First-principles data

formula  symmetry  case  theory  result  experimental value
K<sub>2</sub>Si<sub>4</sub>O<sub>9</sub>  P6<sub>3</sub>/m, No. 176  -  hybrid DFT (HSE06)  clamped-ion dielectric permittivity ε(∞) 2.57; RI 1.60; birefringence magnitude 0.010; reflectivity below the band gap 0.054; electronic polarisability 14.8 Å³ per formula unit  K2Si4O9 (amorphous): refractive index 1.495 (at 589 nm)
Ni-Ag-Ga compound NiAgGa<sub>4</sub>  P4/mmm, No. 123  -3% uniaxial strain along [001], other dimensions held  DFT (r2SCAN)  mean nearest-neighbour distance 2.446 angstrom; smallest first-neighbour distance of nickel 2.409 angstrom; maximum first-shell Ni–neighbour separation r<sub>max</sub> 2.409 angstrom  -